DFT results

formula	space group	case	theory	remark	result
Co<sub>2</sub>MgTi	P4/mmm, No. 123	-	DFT (r2SCAN)	-	ΔE<sub>f</sub> -0.09 eV atom⁻¹
huntite-type Al3B4ErO12	-	hole transport	hybrid DFT (HSE06)	The holes are so heavy that they may hop rather than move in bands, which the calculation assumes	S at carrier concentration 1e+18 cm⁻³ and T = 900 K 970 uV/K; S at carrier concentration 1e+19 cm⁻³ and T = 900 K 772 uV/K; S at carrier concentration 1e+20 cm⁻³ and T = 900 K 574 uV/K; S at carrier concentration 1e+21 cm⁻³ and T = 900 K 375 uV/K
Pt<sub>8</sub>Rh<sub>2</sub>Sn	C2/m, No. 12	-	DFT (r2SCAN)	-	NN Rh–Pt separation 2.72 Å; NN Pt–Pt separation 2.75 Å; NN Pt–Sn separation 2.80 Å
O<sub>3</sub>Rb<sub>2</sub>Ti	Cmcm, No. 63	-	DFT (r2SCAN)	-	hole effective mass along the c axis 1.4 mₑ; effective hole mass parallel to b 16 mₑ
CoCuGaPt	F-43m, No. 216	-	DFT (r2SCAN)	-	N(E<sub>F</sub>) including spin-orbit coupling 0.33 per eV per atom
Ni2PdSn4	R-3m	-	DFT (r2SCAN)	-	3d-projected local density of states at the Fermi level per eV per nickel atom 0.31; 4d-projected local density of states at the Fermi level per eV per palladium atom 0.18; 5s-projected local density of states at the Fermi level per eV per tin atom 0.045; 5p-projected local density of states at the Fermi level per eV per tin atom 0.27
C<sub>8</sub>H<sub>18</sub>N<sub>2</sub>S<sub>4</sub>	C2/m, No. 12	-	r2SCAN+D3(BJ)	-	hole eff. mass (directional harmonic avg.) 2.664 mₑ
Fe<sub>6</sub>TaZr<sub>2</sub>	P-3m1, No. 164	double counting: fixed, bands: r2scan, kelvin: 600	r2SCAN+DMFT at 600 K with a fixed double counting, paramagnetic	-	band gap of the paramagnetic state from DMFT 0.0 eV; largest PM-state long-lived site magnetic moment along one axis calculated with DMFT 0.80 Bohr magnetons; maximum instantaneous local moment along a single axis (DMFT) 1.98 Bohr magnetons
BiLi<sub>5</sub>O<sub>5</sub>	C2/m, No. 12	-	DFT (r2SCAN)	-	electron Fröhlich parameter α<sub>e</sub> 2.59; conduction-band polaron binding energy 167 meV; electron polaron mass 0.98 mₑ; α<sub>h</sub> 4.30; binding energy of the hole polaron 287 meV; effective longitudinal optical phonon frequency 62 meV
MnAu<sub>2</sub>(CN)<sub>8</sub>·8H<sub>2</sub>O	P-1, No. 2	-	r2SCAN+rVV10 shifted to the HSE06 gap	-	static refractive index n(0) 1.60; high-frequency relative permittivity 2.58; refractive index at a wavelength of 589 nm 1.63; birefringence Δn at long wavelengths 0.210; birefringence at a wavelength of 589 nm 0.228; Abbe's number 37
ZnF2	Pbcn	(011) surface, ending in F over Zn, from the bulk band edges	DFT (r2SCAN)	-	surface electron affinity (EA) 4.08 eV
BaGa<sub>4</sub>Pd	Pmma, No. 51	-	DFT (r2SCAN)	-	volume 21.7 Å³/atom
C2H5AgN2O5	P2_1	-	r2SCAN+rVV10	-	average Ag Bader charge 0.69 e; average C Bader charge 1.01 e; average O Bader charge -0.84 e; average N Bader charge -0.13 e; average H Bader charge 0.35 e
Ba<sub>3</sub>OSb<sub>2</sub>	Pbam, No. 55	-	r2SCAN+SOC	The undoped crystal's own electrons and holes change the coefficient by 10 μV/K or more up to 10¹⁸ per cm³ at 600 K and up to 10¹⁹ at 900 K, and the second set's often at heavier doping and lower temperature too. Those values, of which some even have their sign reversed, hang on the gap, and on giving electrons and holes the same relaxation time. r2SCAN usually makes a gap too narrow. HSE06 gives these bands a gap of 0.90 eV	σ/τ (undoped, 300 K) 1.5e-05 ×10¹⁸ per Ω m s; σ/τ (undoped, 600 K) 0.019 ×10¹⁸ per Ω m s; σ/τ (undoped, 900 K) 0.24 ×10¹⁸ per Ω m s
GaHf<sub>3</sub>Mn<sub>2</sub>	P4/mmm, No. 123	-	DFT (r2SCAN)	-	unscreened plasma energy of the conduction electrons 3.38 eV; smallest eigenvalue of the unscreened plasma frequency tensor 2.16 eV; lowest plasmon frequency 15.83 eV; α<sub>s</sub> (opaque sample) 48 %; VLT (10 nm film) 16 %; width of the hyperbolic region 0.00 eV
BO<sub>6</sub>Sc<sub>3</sub>	Cmc2<sub>1</sub>, No. 36	-	DFT (r2SCAN)	-	high-frequency relative permittivity 4.25; ionic contribution to the dielectric constant 11.9; refractive index n 2.06; optical anisotropy Δn 0.049; reflectivity below the band gap 0.120; high-frequency polarizability α<sub>∞</sub> 12.5 Å³ per formula unit